Within PBEsol, fergusonite LuNbO4 is found to have a unit cell volume (Z = 4) of 281.4 Å³ and a volume per atom of 11.72 Å³.